First-principles data

Within DFT-PBEsol, PbZrO3 [#99] is found to have a volume of the unit cell (5 atoms) of 72.11 Å³.
Sr2Ca2Cd2P2BiSb [#8] was studied in r²SCAN+SOC, where its volume of the unit cell (Z = 2) equals 578.4 Å³.
Within AM05, Zr2TiNi [#99] is found to have a volume of the unit cell (Z = 1) of 69.99 Å³.
Mg3ZnO4 [#123] was studied in DFT-r2SCAN, where its volume of the unit cell (8 atoms) equals 75.28 Å³.
Within r²SCAN+rVV10, Cu2ZnGeTe2Se2 [#5] is found to have a volume of the unit cell of 384.8 Å³, a number of formula units Z of 2 and a volume per atom of 24.05 Å³.
CdSe [#36] was studied in DFT-PBE, where its volume of the unit cell (Z = 4) equals 240.6 Å³.
Nb4CN2 [#119] was studied in r²SCAN+D3(BJ)-ATM+SOC, where its volume of the unit cell equals 168.7 Å³ and its number of atoms in the cell equals 14.
Within DFT-r2SCAN, RbTa3Mo6Si18N36 [#174] is found to have a volume of the unit cell (Z = 1) of 830.1 Å³.
ZnMoN2 [#186] was studied in r²SCANh, where its volume of the unit cell (Z = 2) equals 83.28 Å³.
Ba2TiO4 [#42] was studied in DFT-r2SCAN, where its volume of the unit cell equals 430.6 Å³ and its number of atoms in the cell equals 28.
Sn3Ge2Si [P3m1] was studied in DFT-PBEsol, where its volume of the unit cell (12 atoms) equals 336.9 Å³.
vacancy-ordered double perovskite Cs2PtCl6 [Fm-3m] was studied in r²SCAN+SOC, where its volume of the unit cell equals 1105 Å³, its number of formula units Z equals 4 and its volume per atom equals 30.71 Å³.
V4TeS8Br4 [#59] was studied in r²SCAN+rVV10, where its volume of the unit cell equals 879.2 Å³, its number of formula units Z equals 2 and its volume per atom equals 25.86 Å³.
Within SevenNet-l3i5 (machine-learned potential), BaPbTi2O6 [#38] (remark: doubtful: it relaxed to a cell whose proportions differ from the given one's by over 8%) is found to have a volume of the unit cell (Z = 2) of 282.5 Å³ and a volume per atom of 14.13 Å³.
rhombohedral Bi was studied in PW91, where its volume of the unit cell (hexagonal axes, 6 atoms) equals 220.5 Å³.
Within DFT-PBEsol, TiIrCo4 [#216] is found to have a volume of the unit cell (Z = 4) of 281.3 Å³ and a volume per atom of 11.72 Å³.